DFT results

DFT (r2SCAN) gives Sc4OsCl4 (C2/c) (at 600 K) a frequency below which heat is carried in 100 nm grains (50%) of 56 cm-1 and a frequency below which heat is carried in 100 nm grains (90%) of 159 cm-1.
DFT (r2SCAN) gives Sr₃ZnPtO₆ (R3̄c, No. 167) (at a temperature of 300 K) a frequency below which heat is carried in 100 nm grains (50%) of 72 cm-1 and a frequency below which heat is carried in 100 nm grains (90%) of 303 cm-1.
DFT (r2SCAN) gives AgB₃O₅ (Pna2₁, No. 33) (at a temperature of 600 K) a frequency below which heat is carried in 100 nm grains (50%) of 315 cm-1 and a frequency below which heat is carried in 100 nm grains (90%) of 888 cm-1.
r2SCAN+rVV10 gives Ba₂TiSe₄ (P2₁/m, No. 11) (at a temperature of 600 K) a frequency below which heat is carried in 100 nm grains (50%) of 30 cm-1 and a frequency below which heat is carried in 100 nm grains (90%) of 109 cm-1.
DFT (r2SCAN) predicts that NaLiSe (Pnma, No. 62) (at a temperature of 300 K) has a frequency below which heat is carried in 100 nm grains (50%) of 76 cm-1 and a frequency below which heat is carried in 100 nm grains (90%) of 117 cm-1.
DFT (r2SCAN) predicts that TmTaO4 (P2/c) (at 300 K) has a frequency below which heat is carried in 100 nm grains (50%) of 86 cm-1 and a frequency below which heat is carried in 100 nm grains (90%) of 379 cm-1.
r2SCAN+rVV10 gives MgGa₂Te₄ (I4̄2m, No. 121) (at a temperature of 300 K) a frequency below which heat is carried in 100 nm grains (50%) of 46 cm-1 and a frequency below which heat is carried in 100 nm grains (90%) of 83 cm-1.
r2SCAN+rVV10 predicts that Ca₃BiN (P6₃/mmc, No. 194) (at a temperature of 600 K) has a frequency below which heat is carried in 100 nm grains (50%) of 84 cm-1 and a frequency below which heat is carried in 100 nm grains (90%) of 299 cm-1.
DFT (r2SCAN) predicts that Pb2UTeO8 (P21/c) (at 300 K) has a frequency below which heat is carried in 100 nm grains (50%) of 52 cm-1 and a frequency below which heat is carried in 100 nm grains (90%) of 289 cm-1.
r2SCAN+rVV10 gives Ca₆S₅ (C2/m, No. 12) (at a temperature of 600 K) a frequency below which heat is carried in 100 nm grains (50%) of 102 cm-1 and a frequency below which heat is carried in 100 nm grains (90%) of 192 cm-1.
DFT (r2SCAN) predicts that CaAu₂(SO₄)₄ (C2/m, No. 12) (at a temperature of 300 K) has a frequency below which heat is carried in 100 nm grains (50%) of 63 cm-1 and a frequency below which heat is carried in 100 nm grains (90%) of 402 cm-1.
r2SCAN+U gives Ni₂MnGeO₆ (R3, No. 146) (at a temperature of 300 K) a frequency below which heat is carried in 100 nm grains (50%) of 125 cm-1 and a frequency below which heat is carried in 100 nm grains (90%) of 258 cm-1.